DFT results

HgSn<sub>2</sub>Pb<sub>2</sub>S<sub>5</sub> (Cm, No. 8), Cm ordering, 50% unlike pairs by DFT (PBEsol) -> total energy with respect to the Cm configuration with 14% unlike-atom pairs -1.122 meV atom⁻¹